* Tb2S3 (Pnma), Hf on Tb's site, site 4c at 0.01 0.25 0.19, in the growth that favours it most: r2SCAN with HSE06 band edges midgap formation energy -0.68 eV
* PtP2S6 (No. 5), point defect Se_S, 4c site (0.24, 0.16, 0.24), most favorable growth conditions for this defect: r2SCAN+rVV10 with HSE06 band edges (remark: further charges may be stable) midgap formation energy 0.18 eV
* CuZn3InS5 (P1), Zn on Cu's site, site 1a at 0.5 0.87 0.4, in the growth that favours it most: r2SCAN with HSE06 band edges (remark: further charges may be stable) midgap formation energy 0.07 eV
* beta-PbO, point defect V_Pb, at the allowed chemical potentials that minimize its formation energy: r2SCAN+rVV10 with HSE06 band edges midgap formation energy 1.59 eV